With r2SCAN with HSE06 band edges, we obtain for oxygen-site nitrogen in cubic SnCa₆O₈ in Fm-3m, no. 225 (Wyckoff position 24e at (0.22, 0, 0)) a 0–0 transition energy for hole capture starting from charge state -1 of 2.56 eV, a Franck–Condon relaxation energy on hole trapping by the -1 charge state of 0.97 eV, a mean phonon energy E_ph for capture of a hole by the -1 charge state of 54 meV, a lower-bound Huang-Rhys factor for capture of a hole by the defect with charge -1 of 17.9, a classical hole capture barrier (q = -1) of 0.65 eV and an E_em (radiative h⁺ capture, initial charge -1) of 1.59 eV. With HSE06, we obtain for titanium-site indium in rutile titanium dioxide in P4₂/mnm, no. 136 (remark: further charges may be stable) a zero-phonon energy for electron capture at a centre of charge 0 of 3.14 eV, a d_FC (electron capture, initial charge state 0) of 1.24 eV, a ⟨ħω⟩ (e⁻ capture, initial q = 0) of 57 meV, a S (Huang–Rhys, lower bound) for e⁻ capture at q = 0 of 21.7, a classical barrier height E_b for radiationless electron capture at defect charge 0 of 0.72 eV and an emission peak energy for radiative electron capture in charge state 0 of 1.90 eV. Calculations on O on N's site in Y2(CN2)3 in C2/m (site 4i at 0.01 0 0.24) with r2SCAN with HSE06 band edges yield a 0–0 transition energy for hole capture starting from charge state -1 of 2.72 eV. With r2SCAN with HSE06 band edges, we obtain for Mo on N's site in MgMoN2 in P63/mmc a zero-phonon energy for electron capture at a centre of charge 0 of 0.63 eV, a d_FC (electron capture, initial charge state 0) of 0.14 eV, a ⟨ħω⟩ (e⁻ capture, initial q = 0) of 63 meV, a S (Huang–Rhys, lower bound) for e⁻ capture at q = 0 of 2.2, a classical barrier height E_b for radiationless electron capture at defect charge 0 of 0.45 eV and an emission peak energy for radiative electron capture in charge state 0 of 0.50 eV. Calculations on a cadmium monovacancy in tetragonal InCd₂AgS₄ in I-42m, no. 121 with r2SCAN+rVV10 with HSE06 band edges (remark: further charges may be stable) yield a zero-phonon energy for electron capture at a centre of charge -1 of 0.83 eV, a d_FC (electron capture, initial charge state -1) of 0.27 eV, a ⟨ħω⟩ (e⁻ capture, initial q = -1) of 26 meV, a S (Huang–Rhys, lower bound) for e⁻ capture at q = -1 of 10.6, a classical barrier height E_b for radiationless electron capture at defect charge -1 of 0.29 eV and an emission peak energy for radiative electron capture in charge state -1 of 0.56 eV. Calculations on a native oxygen interstitial in alpha-beryllium oxide with r2SCAN with HSE06 band edges (remark: further charges may be stable) yield a 0–0 transition energy for hole capture starting from charge state -2 of 5.62 eV, a Franck–Condon relaxation energy on hole trapping by the -2 charge state of 3.11 eV, a mean phonon energy E_ph for capture of a hole by the -2 charge state of 62 meV, a lower-bound Huang-Rhys factor for capture of a hole by the defect with charge -2 of 50.3, a classical hole capture barrier (q = -2) of 0.51 eV and an E_em (radiative h⁺ capture, initial charge -2) of 2.51 eV. With r2SCAN with HSE06 band edges, we obtain for a lithium antisite on the tellurium site in orthorhombic LiVO₅Te in P2₁2₁2₁, no. 19 a 0–0 transition energy for hole capture starting from charge state 0 of 2.08 eV and a Franck–Condon relaxation energy on hole trapping by the 0 charge state of 2.11 eV. With r2SCAN with HSE06 band edges, we obtain for tellurium-site chromium in monoclinic GeTe₂O₆ in P2₁/c, no. 14 a 0–0 transition energy for hole capture starting from charge state -1 of 2.77 eV, a Franck–Condon relaxation energy on hole trapping by the -1 charge state of 0.97 eV, a mean phonon energy E_ph for capture of a hole by the -1 charge state of 75 meV, a classical hole capture barrier (q = -1) of 0.83 eV, an E_em (radiative h⁺ capture, initial charge -1) of 1.79 eV and an emission FWHM at room temperature for hole capture in charge state -1 of 0.67 eV. Calculations on Cu on Mg's site in Mg3P2 in Ia-3 with r2SCAN with HSE06 band edges yield a zero-phonon energy for electron capture at a centre of charge 0 of 1.28 eV, a d_FC (electron capture, initial charge state 0) of 0.25 eV, a ⟨ħω⟩ (e⁻ capture, initial q = 0) of 38 meV, a S (Huang–Rhys, lower bound) for e⁻ capture at q = 0 of 6.5, a classical barrier height E_b for radiationless electron capture at defect charge 0 of 1.07 eV and an emission peak energy for radiative electron capture in charge state 0 of 1.03 eV. Calculations on a native oxygen interstitial in high-temperature lanthanum borate with r2SCAN with HSE06 band edges (remark: further charges may be stable) yield a zero-phonon energy for electron capture at a centre of charge 0 of 4.32 eV. Calculations on oxygen-site fluorine in monoclinic hafnium molybdate in C2/c, no. 15 (8f site, fractional coordinates 0.09, 0.11, 0.58) with r2SCAN with HSE06 band edges (remark: further charges may be stable) yield a 0–0 transition energy for hole capture starting from charge state 0 of 3.45 eV, a Franck–Condon relaxation energy on hole trapping by the 0 charge state of 0.92 eV, a mean phonon energy E_ph for capture of a hole by the 0 charge state of 80 meV, a lower-bound Huang-Rhys factor for capture of a hole by the defect with charge 0 of 11.6, a classical hole capture barrier (q = 0) of 1.73 eV and an E_em (radiative h⁺ capture, initial charge 0) of 2.52 eV. Calculations on a native cadmium interstitial in wurtzite cadmium sulphide in P6₃mc, no. 186 with DD-RSH-CAM (remark: further charges may be stable) yield a 0–0 transition energy for hole capture starting from charge state +1 of 2.38 eV, a Franck–Condon relaxation energy on hole trapping by the +1 charge state of 0.58 eV, a mean phonon energy E_ph for capture of a hole by the +1 charge state of 27 meV, a lower-bound Huang-Rhys factor for capture of a hole by the defect with charge +1 of 21.8, a classical hole capture barrier (q = +1) of 1.39 eV and an E_em (radiative h⁺ capture, initial charge +1) of 1.80 eV. Calculations on Bi vacancy in KBi2CuS4 in Cmc21 (site 4a at 0 0.35 0.21) with r2SCAN with HSE06 band edges (remark: further charges may be stable) yield a zero-phonon energy for electron capture at a centre of charge -2 of 1.02 eV, a d_FC (electron capture, initial charge state -2) of 0.41 eV, a ⟨ħω⟩ (e⁻ capture, initial q = -2) of 20 meV, a S (Huang–Rhys, lower bound) for e⁻ capture at q = -2 of 20.1, a classical barrier height E_b for radiationless electron capture at defect charge -2 of 0.23 eV and an emission peak energy for radiative electron capture in charge state -2 of 0.61 eV. Calculations on oxygen-site nitrogen in tetragonal arsenic(V) oxide (Wyckoff site 8b, x = 0.02, y = 0.76, z = 0.67) with r2SCAN with HSE06 band edges yield a 0–0 transition energy for hole capture starting from charge state -1 of 2.34 eV. Calculations on O vacancy in Y2OS2 in P21/c with r2SCAN with HSE06 band edges (remark: further charges may be stable) yield a 0–0 transition energy for hole capture starting from charge state +1 of 1.79 eV, a Franck–Condon relaxation energy on hole trapping by the +1 charge state of 0.72 eV, a mean phonon energy E_ph for capture of a hole by the +1 charge state of 31 meV, a lower-bound Huang-Rhys factor for capture of a hole by the defect with charge +1 of 23.5, a classical hole capture barrier (q = +1) of 0.41 eV and an E_em (radiative h⁺ capture, initial charge +1) of 1.08 eV. Calculations on calcium-site nickel in monoclinic Bi₂CaO₄ in C2/c, no. 15 (8f site, fractional coordinates 0.21, 0.21, 0.34) with r2SCAN with HSE06 band edges yield a zero-phonon energy for electron capture at a centre of charge +1 of 2.36 eV, a d_FC (electron capture, initial charge state +1) of 0.86 eV, a ⟨ħω⟩ (e⁻ capture, initial q = +1) of 59 meV, a S (Huang–Rhys, lower bound) for e⁻ capture at q = +1 of 14.5, a classical barrier height E_b for radiationless electron capture at defect charge +1 of 0.65 eV and an emission peak energy for radiative electron capture in charge state +1 of 1.50 eV.